Calculated properties

Q: What does a learned potential, harmonic, at constant volume, without any electrons' part, on a structure that the potential relaxed and DFT didn't give for cubic La3ZrO (Pm-3m)?
A: The harmonic vibrational heat capacity at T = 298 K using a machine-learning force field (MLFF) is 118.0 J/(mol K).

Task: estimate the PET-MAD, harmonic, at constant volume, on a structure that the potential relaxed and DFT didn't result for WB6 (R-3c).
Answer: harmonic vibrational heat capacity at T = 298 K using a machine-learning force field (MLFF) 96.6 J/(mol K)

Q: What does PET-OMat, harmonic, at constant volume, on a structure that the potential relaxed and DFT didn't give for orthorhombic Y4B3 (Pmma)?
A: The harmonic vibrational heat capacity at T = 298 K using a machine-learning force field (MLFF) is 142.8 J/(mol K).

Q: What does a learned potential, harmonic, at constant volume, on a structure that the potential relaxed and DFT didn't give for Ta3Re2B2 (Cmmm)?
A: The harmonic vibrational heat capacity at T = 298 K using a machine-learning force field (MLFF) is 144.2 J/(mol K).

Task: estimate the PET-MAD, harmonic, at constant volume, on a structure that the potential relaxed and DFT didn't result for trigonal MoCu3 (P3).
Answer: harmonic vibrational heat capacity at T = 298 K using a machine-learning force field (MLFF) 94.4 J/(mol K)

Task: estimate the PET-MAD, harmonic, at constant volume, on a structure that the potential relaxed and DFT didn't result for SrHfPtAu2 (P21/m).
Answer: harmonic vibrational heat capacity at T = 298 K using a machine-learning force field (MLFF) 122.5 J/(mol K)

Q: What does PET-MAD, harmonic, at constant volume, on a structure that the potential relaxed and DFT didn't give for Ga4O5 (C2/m)?
A: The harmonic vibrational heat capacity at T = 298 K using a machine-learning force field (MLFF) is 170.1 J/(mol K).

Task: estimate the a learned potential, harmonic, at constant volume, without any electrons' part, on a structure that the potential relaxed and DFT didn't result for tetragonal AlAsO4 (I-4).
Answer: harmonic vibrational heat capacity at T = 298 K using a machine-learning force field (MLFF) 98.4 J/(mol K)

Task: estimate the PET-OMat, harmonic, at constant volume, on a structure that the potential relaxed and DFT didn't result for orthorhombic LiGdHfO4 (Pnma).
Answer: harmonic vibrational heat capacity at T = 298 K using a machine-learning force field (MLFF) 137.9 J/(mol K)

Task: estimate the PET-MAD, harmonic, at constant volume, on a structure that the potential relaxed and DFT didn't result for monoclinic In2IrO5 (C2/m).
Answer: harmonic vibrational heat capacity at T = 298 K using a machine-learning force field (MLFF) 153.6 J/(mol K)

Q: What does PET-MAD, harmonic, at constant volume, on a structure that the potential relaxed and DFT didn't give for Sr2YBiSe5 (C2/m)?
A: The harmonic vibrational heat capacity at T = 298 K using a machine-learning force field (MLFF) is 217.8 J/(mol K).

Task: estimate the PET-MAD, harmonic, at constant volume, on a structure that the potential relaxed and DFT didn't result for Ag2ZnSnS3 (P21).
Answer: harmonic vibrational heat capacity at T = 298 K using a machine-learning force field (MLFF) 163.1 J/(mol K)